Computed values

1. NaDyNiWO6 (space group P21): r²SCAN+U average frequency weighted by the Na partial VDOS 195 cm⁻¹, average frequency weighted by the Dy partial VDOS 137 cm⁻¹, average frequency weighted by the Ni partial VDOS 221 cm⁻¹, average frequency weighted by the W partial VDOS 200 cm⁻¹, average frequency weighted by the O partial VDOS 452 cm⁻¹
2. NiSiTe (space group Pca21): r2SCAN average frequency weighted by the Ni partial VDOS 210 cm⁻¹, average frequency weighted by the Si partial VDOS 265 cm⁻¹, average frequency weighted by the Te partial VDOS 135 cm⁻¹
3. Cu2MnGeS4 (space group I-42m): r2SCAN average frequency weighted by the Cu partial VDOS 116 cm⁻¹, average frequency weighted by the Mn partial VDOS 157 cm⁻¹, average frequency weighted by the Ge partial VDOS 201 cm⁻¹, average frequency weighted by the S partial VDOS 270 cm⁻¹
4. Cu3AsS4 (space group Pmn21): r2SCAN average phonon frequency ⟨ω⟩ 200 cm⁻¹, θ_D (from mean phonon frequency) 383 K, largest phonon band gap 67 cm⁻¹, zero-point vibrational energy 37.1 meV per atom, specific heat at constant volume at 298 K 0.462 J/g·K